Simulation summary

Zn₂SeS in P4̄m2, No. 115 by r²SCAN+rVV10 => unit cell volume 83.44 Å³, number of formula units Z 1
perovskite holmium chromite by r2SCAN => unit cell volume (Z = 4) 215.4 Å³
spinel tin(IV) nitride in Fd3̄m, No. 227 by r2SCAN (remark: doubtful) => unit cell volume (Z = 8) 738.0 Å³
NaTaO2(TeO3) in C2/m by r2SCAN => unit cell volume 497.3 Å³, number of formula units Z 4, volume per atom 15.54 Å³
BeMgGe₂P₄ in C2, No. 5 by HSE06 => unit cell volume 313.4 Å³, number of formula units Z 2
SnSSe in P6₃mc, No. 186 by PBE+D3(BJ) => unit cell volume (6 atoms) 136.8 Å³
InMg₂NaTe₄ in Pc, No. 7 by r²SCAN+rVV10 => unit cell volume (16 atoms) 567.5 Å³
Al₂Ga₂P₂BiSb in Pmm2, No. 25 by HSE06 => unit cell volume 200.5 Å³, number of formula units Z 1, volume per atom 25.06 Å³